Simulation summary

| crystal | symmetry | theory | result |
|---|---|---|---|
| Ti3VO8 | C2/m | SevenNet-l3i5 (machine-learned potential) | unit cell volume (24 atoms) 254.7 Å³ |
| CsMn2CuAs2 | P4/nmm | r²SCAN+rVV10 | unit cell volume 264.2 Å³; number of atoms in the cell 12 |
| MoP | P6_3/mmc | HSEsol | unit cell volume (4 atoms) 55.51 Å³ |
| V4CrRu | P4/mmm | PBEsol | unit cell volume (Z = 1) 75.58 Å³ |
| AlSb | - | r2SCAN | unit cell volume 236.4 Å³; number of formula units Z 4; volume per atom 29.56 Å³ |
| BaPdSe2O6 | C2/c | SevenNet-l3i5 (machine-learned potential) | unit cell volume (40 atoms) 721.3 Å³ |
| Fr3AuSi4 | Pmmn | r2SCAN | unit cell volume (16 atoms) 593.9 Å³ |
| BaSr3Cd4Bi4S2 | Amm2 | PBEsol | unit cell volume (28 atoms) 871.5 Å³; volume per atom 31.13 Å³ |
| Ag4Co | Ibam | PET-OMat-S (machine-learned potential) | unit cell volume (Z = 4) 337.8 Å³ |
| Ag4Al | Immm | EAM (force field) | unit cell volume 169.1 Å³; number of formula units Z 2 |
| Fe5Pt3 | P4/mmm | SevenNet-l3i5 (machine-learned potential) | unit cell volume (8 atoms) 109.9 Å³; volume per atom 13.74 Å³ |
| LaFCl2 | P63/mmc | PBEsol+D3 | unit cell volume 180.8 Å³; number of atoms in the cell 8 |
| SnZnTe2 | P-6m2 | rev-vdW-DF2 | unit cell volume 295.5 Å³; number of formula units Z 2 |
| GeSe | R3m | rVV10 | unit cell volume (hexagonal axes) 148.0 Å³; number of atoms in the cell 6; volume per atom 24.66 Å³ |
| YLi2B2C | I4/mmm | PW91 | unit cell volume 155.1 Å³; number of atoms in the cell 12 |
| MnThU3N8 | I4mm | r2SCAN | unit cell volume (26 atoms) 327.1 Å³; volume per atom 12.58 Å³ |